Calculated properties

[r²SCAN+U] NiMnO3 (R3c, #161): conventional cell volume (hexagonal axes) = 281.7 Å³, number of formula units Z = 6, volume per atom = 9.390 Å³